DFT results

Y2Fe3Ru in P63/mmc by r²SCAN => Ru NQCC (absolute value) 67.1 MHz, highest NQR transition frequency for Ru 20.1 MHz
BiMn<sub>2</sub>I<sub>8</sub> in C2/m by r²SCAN+U+rVV10 => Mn NQCC (absolute value) 13.6 MHz, highest NQR transition frequency for Mn 3.60 MHz
Zr<sub>2</sub>Zn<sub>2</sub>Al in P4/mbm by r²SCAN => Zn NQCC (absolute value) 13.9 MHz, highest NQR transition frequency for Zn 3.80 MHz, EFG V<sub>zz</sub> (Al) 0.70 ×10²¹ V/m², electric field gradient asymmetry η at the aluminum nucleus 0.00, Al NQCC (absolute value) 2.47 MHz, highest NQR transition frequency for Al 0.741 MHz
Ca<sub>5</sub>Mg<sub>2</sub>Al in Pbam by r²SCAN => Al NQCC (absolute value) 4.98 MHz, highest NQR transition frequency for Al 1.49 MHz
Ba<sub>2</sub>Mg<sub>6</sub>Zn in C2/m by r²SCAN => Zn NQCC (absolute value) 8.60 MHz, highest NQR transition frequency for Zn 2.32 MHz
PbFCl-type PmOCl by r²SCAN => Cl NQCC (absolute value) 0.739 MHz, highest NQR transition frequency for Cl 0.369 MHz
KNa2Tl3Br6 in C2/m by r²SCAN+rVV10 => Na NQCC (absolute value) 0.686 MHz, highest NQR transition frequency for Na 0.361 MHz
Sc<sub>2</sub>Rh<sub>5</sub>B<sub>4</sub> in Fmmm by r²SCAN => B NQCC (absolute value) 0.910 MHz, highest NQR transition frequency for B 0.511 MHz
Ca2NiCuN in P4/mmm by r²SCAN => Ni NQCC (absolute value) 12.0 MHz, highest NQR transition frequency for Ni 6.00 MHz, EFG V<sub>zz</sub> (Cu) -1.87 ×10²¹ V/m², electric field gradient asymmetry η at the copper nucleus 0.00, Cu NQCC (absolute value) 9.94 MHz, highest NQR transition frequency for Cu 4.97 MHz
β-ZrNI by r²SCAN+rVV10 => N NQCC (absolute value) 0.633 MHz, highest NQR transition frequency for N 0.475 MHz, EFG V<sub>zz</sub> (I) 17.7 ×10²¹ V/m², electric field gradient asymmetry η at the iodine nucleus 0.00, I NQCC (absolute value) 294 MHz, highest NQR transition frequency for I 88.1 MHz
C<sub>7</sub>H<sub>12</sub>ClNO<sub>3</sub>S in P-1 by r²SCAN+rVV10 => S NQCC (absolute value) 27.7 MHz, highest NQR transition frequency for S 14.4 MHz, EFG V<sub>zz</sub> (Cl) 2.97 ×10²¹ V/m², electric field gradient asymmetry η at the chlorine nucleus 0.78, Cl NQCC (absolute value) 5.87 MHz, highest NQR transition frequency for Cl 3.22 MHz
C<sub>12</sub>H<sub>16</sub>Br<sub>2</sub>CuN<sub>4</sub>O<sub>4</sub> in P2<sub>1</sub>/c by r²SCAN+rVV10 => Br NQCC (absolute value) 37.6 MHz, highest NQR transition frequency for Br 20.1 MHz
CsNa<sub>2</sub>TeCl in Cmcm by r²SCAN+rVV10 => Na NQCC (absolute value) 0.302 MHz, highest NQR transition frequency for Na 0.158 MHz, EFG V<sub>zz</sub> (Te) -5.60 ×10²¹ V/m², electric field gradient asymmetry η at the tellurium nucleus 0.87, EFG V<sub>zz</sub> (Cl) 2.04 ×10²¹ V/m², electric field gradient asymmetry η at the chlorine nucleus 0.44
C12H8CoN2O6 in C2/c by r²SCAN+rVV10 => Co NQCC (absolute value) 106 MHz, highest NQR transition frequency for Co 22.6 MHz
orthorhombic LaLuO<sub>3</sub> by r²SCAN => Lu NQCC (absolute value) 514 MHz, highest NQR transition frequency for Lu 105 MHz
Lu<sub>2</sub>O<sub>2</sub>(SO<sub>4</sub>) in C2/c by r²SCAN => S NQCC (absolute value) 1.97 MHz, highest NQR transition frequency for S 0.995 MHz
RbMgVCl6 in C2 by r²SCAN+U+rVV10 => Mg NQCC (absolute value) 0.811 MHz, highest NQR transition frequency for Mg 0.226 MHz, EFG V<sub>zz</sub> (V) 7.06 ×10²¹ V/m², electric field gradient asymmetry η at the vanadium nucleus 0.61, V NQCC (absolute value) 8.87 MHz, highest NQR transition frequency for V 1.83 MHz
Ba3Au4Al4 in I-43m by r²SCAN => Al NQCC (absolute value) 2.01 MHz, highest NQR transition frequency for Al 0.602 MHz
ZrNbNiP in P2<sub>1</sub>/m by r²SCAN => Nb NQCC (absolute value) 12.8 MHz, highest NQR transition frequency for Nb 1.95 MHz, EFG V<sub>zz</sub> (Ni) -2.70 ×10²¹ V/m², electric field gradient asymmetry η at the nickel nucleus 0.13, Ni NQCC (absolute value) 10.6 MHz, highest NQR transition frequency for Ni 5.30 MHz
Mg<sub>3</sub>Ni<sub>6</sub>Ga<sub>2</sub> in Im-3m by r²SCAN => Ni NQCC (absolute value) 10.0 MHz, highest NQR transition frequency for Ni 5.59 MHz, EFG V<sub>zz</sub> (Ga) 13.8 ×10²¹ V/m², electric field gradient asymmetry η at the gallium nucleus 0.00, Ga NQCC (absolute value) 57.0 MHz, highest NQR transition frequency for Ga 28.5 MHz
CuMg<sub>14</sub>MnO<sub>16</sub> in Pmmm by r²SCAN+U => Mn NQCC (absolute value) 7.78 MHz, highest NQR transition frequency for Mn 2.14 MHz
VPtGa in P2<sub>1</sub>/m by r²SCAN => Ga NQCC (absolute value) 22.0 MHz, highest NQR transition frequency for Ga 11.0 MHz
Cs3RbCa2F9 in P-3m1 by r²SCAN => Ca NQCC (absolute value) 0.195 MHz, highest NQR transition frequency for Ca 0.042 MHz
AgPbSF in P4/nmm by r²SCAN => S NQCC (absolute value) 4.86 MHz, highest NQR transition frequency for S 2.43 MHz, EFG V<sub>zz</sub> (F) 0.72 ×10²¹ V/m², electric field gradient asymmetry η at the fluorine nucleus 0.00
C8H8Cl2CoN2S2 in C2/c by r²SCAN+rVV10 => Co NQCC (absolute value) 54.9 MHz, highest NQR transition frequency for Co 10.7 MHz, EFG V<sub>zz</sub> (S) 17.6 ×10²¹ V/m², electric field gradient asymmetry η at the sulfur nucleus 0.48, S NQCC (absolute value) 29.6 MHz, highest NQR transition frequency for S 15.4 MHz
Ba<sub>5</sub>IrIn in C2/c by r²SCAN => In NQCC (absolute value) 66.1 MHz, highest NQR transition frequency for In 11.0 MHz
LaRuGa<sub>4</sub> in Pmma by r²SCAN => Ru NQCC (absolute value) 10.2 MHz, highest NQR transition frequency for Ru 2.75 MHz
TaRu3Ga2 in P4/mmm by r²SCAN => Ga NQCC (absolute value) 3.63 MHz, highest NQR transition frequency for Ga 1.81 MHz
BaRuAuP in P4/nmm by r²SCAN => Ru NQCC (absolute value) 82.5 MHz, highest NQR transition frequency for Ru 24.8 MHz, EFG V<sub>zz</sub> (P) -1.69 ×10²¹ V/m², electric field gradient asymmetry η at the phosphorus nucleus 0.00
Li<sub>2</sub>CaThTe<sub>4</sub> in P2/m by r²SCAN+rVV10 => Th NQCC (absolute value) 861 MHz, highest NQR transition frequency for Th 253 MHz
RbIF<sub>2</sub> in R-3m by r²SCAN => I NQCC (absolute value) 3464 MHz, highest NQR transition frequency for I 1039 MHz, EFG V<sub>zz</sub> (F) 15.9 ×10²¹ V/m², electric field gradient asymmetry η at the fluorine nucleus 0.00
Ca<sub>3</sub>La<sub>2</sub>Pd<sub>2</sub> in C2/m by r²SCAN => Pd NQCC (absolute value) 182 MHz, highest NQR transition frequency for Pd 52.4 MHz